compound	space group	system	functional	result
cubic Si7Ge	P-43m, cubic	-	DFT-LDA	enthalpy of formation 0.0 eV per atom
triclinic BiSn4Cu2Ni6Sb	P1, triclinic	in the Ni6Au2Sn4BiSb lattice	HSE	calculated energy band gap 0.0 eV